Computed values

Task: estimate the r²SCAN result for orthorhombic LiRh3 [Imm2].
Answer: formation energy -0.14 eV/atom

Q: What does GGA-PBEsol give for Heusler ScCo2Sn?
A: The lowest optical phonon at the zone centre (negative if imaginary) is 186.2 cm⁻¹.

Q: What does r²SCAN+rVV10 give for a tetragonal Ge5Te4Se(1110) slab [I4/mmm] (terminated by Ge5Te4Se over Ge5Te4Se)?
A: The tensile surface stress averaged over directions is 0.8 N/m.

Task: estimate the r²SCAN result for tetragonal Ca2Cu4ZnGa3 [P-4m2].
Answer: electrons per atom (filled shells, Ga 4p) 3.0 and band centre from the Fermi level (filled shells, Ga 4p) -2.51 eV

Task: estimate the r²SCAN result for cubic TaVMoIr [F-43m].
Answer: volume 15.2 Å³/atom

Q: What does r²SCAN give for the V 2p XPS peak of monoclinic V3Te4 [C2/m] (reference: vanadium, in space group 229)?
A: The binding energy from the Fermi level is 511.61 eV, the binding energy shift is -0.49 eV, the initial state part of the shift is -0.16 eV and the screening part of the shift is -0.33 eV.

Task: estimate the HSE result for orthorhombic Ag2FeGeSe4 [Pmn21].
Answer: computed band gap 1.31 eV

Q: What does r²SCAN+rVV10 with HSE06 band edges give for the Pb-terminated PbTiO3(100)/Cu3Au(111) interface?
A: The electron barrier is 1.38 eV.